{"formula": "MoWC2", "sg": "P-3m1", "xc": "r²SCAN", "resistivity at 300 K [μΩ cm]": 29.5}
{"formula": "tetragonal NaSi₂BO₆", "sg": "P4₃", "xc": "r²SCAN", "volume [Å³ per atom]": 11.5}